Calculated properties

Calculations on C22H34Cu2I2O4S4 (space group C2/m) with r²SCAN+rVV10 yield an elastic stiffness constant C11 of 21.6 GPa, an elastic stiffness constant C12 of 7.6 GPa, an elastic stiffness constant C13 of 5.1 GPa, an elastic stiffness constant C22 of 37.8 GPa, an elastic stiffness constant C23 of 10.8 GPa and an elastic stiffness constant C33 of 26.4 GPa. Calculations on the In2AsP(110)–tantalum carbide interface with r2SCAN yield a specific interface energy γ_i of 1.26 J/m2. Calculations on YMg3AsP2 (space group C2/m) with r²SCAN+rVV10 yield a density of 3.15 g/cc, a decomposition energy ΔE_d (compound minus competing phases) of 93 meV atom⁻¹ and a cohesion energy of 3.86 eV per atom. Calculations on Sr6MgSi2 (space group Immm) with r2SCAN yield an electron count per formula unit in the interstitial region of 0.67. With r2SCAN, we obtain for Hf2NiS4 (space group Cm) an rms displacement of S along the a axis at 298 K of 0.076 Å, an rms displacement of S along the b axis at 298 K of 0.077 Å and an rms thermal displacement of S atoms parallel to c at 298 K of 0.077 Å. Calculations on Ti4GaAl5 (space group P4/m) with r²SCAN with the coupling to phonons yield a Sommerfeld coefficient γ (r2SCAN, SOC-corrected where applicable) of 17.60 mJ/(mol K²). Calculations on GaRh7 (space group Fm-3m) with HSE06 (remark: doubtful: it includes the strain energy of another functional's geometry) yield a ΔE_f of -0.23 eV per atom. Calculations on C14H10O6U (space group C2/m) with r²SCAN+rVV10 yield a shear modulus of 7.3 GPa, a Young's modulus E of 19.1 GPa, a Poisson's coefficient ν of 0.31, a density of 2.60 g/cc, an incompressibility K of 12.7 GPa and a universal anisotropy index A^U of 6.2. Calculations on V2FeAg3O8 (space group C2/c) with r²SCAN+U and HSE06 yield a high-frequency dielectric constant of 4.91, an ε_ionic of 9.84, a n of 2.22, a Δn of 0.014, a below-gap reflectance of 0.143 and a clamped-ion polarisability of 24.3 Å³ per formula unit. With r2SCAN, we obtain for the (100) surface of SrPd2Sb (space group Pnma) (11.6 Å film) a mean density of states in a window of roughly ±0.2 eV centred on E_F of 0.545 states/eV per atom. With r2SCAN, we obtain for WVNbTa (space group F-43m) a bulk modulus of 193 GPa. Calculations on BiSrRaI (space group R3m) with r²SCAN+rVV10 yield an average Ra Bader charge of 1.35 e, an average Sr Bader charge of 1.44 e, an average Bi Bader charge of -1.91 e and an average I Bader charge of -0.88 e. Calculations on Nb2SrBa3O9 (space group P-3m1) (uniaxial strain ε = +2% along [11-20]) with r2SCAN yield a ⟨ε_⊥⟩ of -0.692 %. Calculations on Sr4Mg3F14 (space group P-62m) with r2SCAN (remark: signs depend on the cell's orientation) yield an ionic contribution to the Pockels coefficient r11 of -0.56 pm/V. Calculations on C2H10ClFeN6O3S2 (space group P-1) with r²SCAN+rVV10 yield a H–Cl nearest-neighbor distance of 2.19 Å. With PBEsol, we obtain for CuAgBr6 (space group P312) a lowest optical phonon frequency at Γ (imaginary shown as negative) of 51.08 cm-1. With N12, we obtain for In2Zn2O5(11-20) surface (space group R3m) (film thickness 3.4 Å) (remark: doubtful: it includes the strain energy of another functional's geometry) an E_surf of 0.72 J/m2. With r2SCAN, we obtain for a dilute O solute on N's site in Ca2W2N5 (space group C2/m) (remark: with a chemical potential of -0.28 eV for the replaced atom) a heat of solution with respect to the pure elemental solute of -2.37 eV. With r²SCAN+U, we obtain for VSn2TlF8 (space group P-1) a 300 K effective density of valence-band states N_V of 2e+20 cm⁻³, an energy separation to the next valence band of the same spin of 0.09 eV and a separation of the valence-band edges of the two spin channels of 0.47 eV. With HSE06, we obtain for FeKCs2F6(100) surface (space group Fm-3m) (top layer half a layer of Cs, then F, from the bulk band edges) an E_vac − E_CBM of 1.41 eV. With r²SCAN + spin-orbit coupling, we obtain for HgCu2SiTe3Se (space group Cm) (remark: The undoped crystal's own electrons and holes change the coefficient by 10 μV/K or more up to 10¹⁸ per cm³ at 300 K, up to 10¹⁹ at 600 K and up to 10²⁰ at 900 K, and the second set's often at heavier doping and lower temperature too. Those values, of which some even have their sign reversed, hang on the gap, and on giving electrons and holes the same relaxation time. r2SCAN usually makes a gap too narrow. HSE06 gives these bands a gap of 0.59 eV) an intrinsic Seebeck coefficient along the least conductive principal axis at 300 K of -97 μV/K, an intrinsic Seebeck coefficient along the least conductive principal axis at 600 K of -43 μV/K and an intrinsic Seebeck coefficient along the least conductive principal axis at 900 K of -23 μV/K. Calculations on a neutral v_O center in Y2BaO2 (space group I4/mmm) with r²SCAN+rVV10 yield a change in net magnetic moment per vacancy of 0.00 μ_B. With r²SCAN+rVV10, we obtain for ThCu2Ra2Se5 (space group C2/m) an energy above the hull (EAH) of 0.0 meV atom⁻¹, a cohesion energy of 4.78 eV per atom, a density of 7.30 g/cc and a formation energy per atom including spin-orbit coupling of -1.632 eV per atom. With r2SCAN, we obtain for Ti3CrTe6 (space group R-3) an elastic stiffness constant C15 of 4.3 GPa. Calculations on As2OS2 (space group P-1) with r²SCAN+rVV10 yield a hole eff. mass (19° from [1−10]) of 0.95 m_e, a hole eff. mass (6° from [110]) of 1.7 m_e and a m_h at 6° to the (001) plane normal of 9.1 m_e. With PBEsol, we obtain for CoPrC2 (space group Cc) a mean density of states in a window of roughly ±0.2 eV centred on E_F of 1.718 states/eV per atom, a spin polarization near the Fermi level of 83.78 % and a maximum local spin moment of 1.783 μ_B. With r2SCAN, we obtain for Sn4As3 on Si(111) a specific interface energy γ_i of 0.29 J/m2. With MACE-MPA-0 (machine-learned potential), we obtain for CrNb4 (space group R-3m) an average volume per atom of 16.7 Å³ per atom. Calculations on Mo2ZrO8 (space group C2/c) (300 K) with r2SCAN yield an a-axis lattice thermal conductivity of a single 100 nm grain of 2.0 W/m-K, a κ_L along b in a single 100 nm grain of 1.6 W/m-K and an intragrain lattice thermal conductivity along c for a grain size of 100 nm of 2.1 W/m-K. Calculations on Ir2Ti(100) surface (space group Cmmm) (film thickness 7.7 Å) with r2SCAN yield a workfunction of 4.77 eV. Calculations on RhFeCoSe4 (space group P4122) with r2SCAN yield an AFM ordering temperature (T_N) of 189 K, a mean-field estimate of the ordering temperature of 250 K, a paramagnetic Curie temperature θ_p of -232 K, a bandwidth of the spin-wave dispersion of 37 meV, a spin-wave velocity along the fastest direction of 19 km/s and a minimum spin-wave velocity of 15 km/s. Calculations on AgTeSe3 (space group C2/m) with r²SCAN + spin-orbit coupling (remark: The undoped crystal's own electrons and holes change the coefficient by 10 μV/K or more up to 10²⁰ per cm³ at 300 K, up to 10²⁰ at 600 K and up to 10²¹ at 900 K, and the second set's often at heavier doping and lower temperature too. Those values, of which some even have their sign reversed, hang on the overlap, and on giving electrons and holes the same relaxation time. r2SCAN can close a real gap. HSE06 gives these bands a gap of 0.16 eV) yield an intrinsic electrical conductivity in the most conductive direction divided by the relaxation time at 300 K of 14 ×10¹⁸ per Ω m s, an intrinsic electrical conductivity in the most conductive direction divided by the relaxation time at 600 K of 24 ×10¹⁸ per Ω m s, an intrinsic electrical conductivity in the most conductive direction divided by the relaxation time at 900 K of 34 ×10¹⁸ per Ω m s, a σ_2/τ (undoped, 300 K) of 6.1 ×10¹⁸ per Ω m s, a σ_2/τ (undoped, 600 K) of 9.8 ×10¹⁸ per Ω m s and a σ_2/τ (undoped, 900 K) of 12 ×10¹⁸ per Ω m s.